{"formula": "Ta4GeSi7", "sg": "P4mm, tetragonal", "xc": "MACE-MPA-0 (machine-learned potential)", "conventional cell volume [Å³]": 177.6, "number of formula units Z": 1, "volume per atom [Å³]": 14.80}
{"formula": "Ti12ZnIn3", "sg": "P4/mmm, tetragonal", "xc": "r2SCAN", "conventional cell volume (Z = 1) [Å³]": 290.7}
{"formula": "MoNi", "sg": "P4/mmm, tetragonal", "xc": "SevenNet-l3i5 (machine-learned potential)", "conventional cell volume [Å³]": 26.33, "number of formula units Z": 1}
{"formula": "Sr12Ag2InGa", "sg": "Cmmm", "xc": "r2SCAN", "conventional cell volume (32 atoms) [Å³]": 1370}
{"formula": "Al4As3Sb", "sg": "Pmm2, orthorhombic", "xc": "GFN1-xTB (tight binding)", "conventional cell volume [Å³]": 180.0, "number of formula units Z": 1}
{"formula": "MgAl2SiN4", "sg": "Pc, monoclinic", "xc": "r2SCAN", "conventional cell volume [Å³]": 167.8, "number of atoms in the cell": 16}
{"formula": "rock-salt ScN", "sg": "Fm-3m", "xc": "PBE", "conventional cell volume [Å³]": 92.04, "number of atoms in the cell": 8}
{"formula": "VCoSi", "sg": "F-43m", "xc": "PBE", "conventional cell volume (12 atoms) [Å³]": 158.9}